Within r2SCAN meta-GGA, Fe5RhN4 (space group P-4m2) is found to have a unit cell volume of 112.8 Å³ and a number of atoms in the cell of 10.
Ba2HgIn (space group Fm-3m) was studied in PET-OMAD-S (machine-learned potential), where its unit cell volume (16 atoms) equals 573.2 Å³.
SnGeSi (space group Imm2, #44) was studied in GFN1-xTB (tight binding), where its unit cell volume equals 308.9 Å³, its number of atoms in the cell equals 12 and its volume per atom equals 25.74 Å³.
Within DFT (PBEsol), LN-type SnZnO3 is found to have a unit cell volume (hexagonal axes) of 338.8 Å³, a number of atoms in the cell of 30 and a volume per atom of 11.29 Å³.
Nb2TiTaO8 (space group Pmmm, #47) was studied in MACE-MPA-0 (machine-learned potential), where its unit cell volume equals 142.8 Å³, its number of formula units Z equals 1 and its volume per atom equals 11.90 Å³.
SnMn3 (space group P63/mmc, #194) was studied in PET-OMat-S (machine-learned potential), where its unit cell volume (Z = 2) equals 112.2 Å³.
Within PET-OMat-S (machine-learned potential), Sn3Co2Zr3 (space group P-62m, #189) is found to have a unit cell volume of 154.8 Å³ and a number of atoms in the cell of 8.
Within r2SCAN meta-GGA, CaSr (space group Pmma, #51) is found to have a unit cell volume of 199.0 Å³, a number of formula units Z of 2 and a volume per atom of 49.75 Å³.
Within r2SCAN+D3(BJ), GaBr2I (space group P-1, #2) is found to have a unit cell volume (8 atoms) of 284.2 Å³.
Within r2SCAN meta-GGA, Ag3HSe2O8 (space group P1, #1) is found to have a unit cell volume (Z = 1) of 191.9 Å³ and a volume per atom of 13.71 Å³.
TiHfLaKO6 (space group F-43m, #216) was studied in DFT (PBEsol), where its unit cell volume equals 505.7 Å³ and its number of formula units Z equals 4.
GaZn3Sc2 (space group Fmmm, #69) was studied in r2SCAN meta-GGA, where its unit cell volume (48 atoms) equals 825.1 Å³.